Formula, Space group, Functional, Result
normal spinel ferrous orthotitanate, -, PET-OMat-S (machine-learned potential), unit cell volume 643.0 Å³; number of formula units Z 8
Ti2TaSi3, Pmmm, r2SCAN-L, unit cell volume (6 atoms) 88.39 Å³; volume per atom 14.73 Å³
monoclinic Y8Te3, "C2/m, #12", PET-OMAD-S (machine-learned potential), volume of the conventional unit cell 2523 Å³; number of formula units Z 8
cubic Ag3Sn, "Pm-3m, #221", SevenNet-l3i5 (machine-learned potential), unit cell volume 78.50 Å³; number of atoms in the cell 4
beta-quartz silicon dioxide, -, Tersoff (force field), unit cell volume (Z = 3) 128.5 Å³; volume per atom 14.28 Å³
La2YScO6, P3m1, MACE-MPA-0+D3(BJ) (machine-learned potential), cell volume (Z = 1) 141.4 Å³
RbAg2AuS2, C2/m, PET-OMat-S (machine-learned potential), volume of the conventional unit cell (Z = 2) 370.4 Å³; volume per atom 30.87 Å³
cubic zirconium(IV) sulfide, "Fd-3m, #227", HSE06, volume of the unit cell (Z = 16) 1141 Å³
cubic OsIr7, "Fm-3m, #225", SevenNet-0 (machine-learned potential), cell volume V (Z = 4) 465.8 Å³
rhombohedral Ga2Al3N4As, "R3m, #160", MACE-MPA-0 (machine-learned potential), "unit cell volume (hexagonal axes, Z = 3) 400.3 Å³"
trigonal LaMgNi2Ge2, "P-3m1, #164", r²SCAN, conventional cell volume (Z = 1) 105.9 Å³; volume per atom 17.65 Å³
wurtzite-derived Mg2SbN3, "Cmc21, #36", r2SCANh, volume of the conventional unit cell (24 atoms) 321.4 Å³